DFT results

compound  symmetry  theory  shortest wavelength at which a waveguide's dispersion is anomalous [nm]
K2WO4  No. 12  MPB, on r²SCAN with the gap of HSE06  706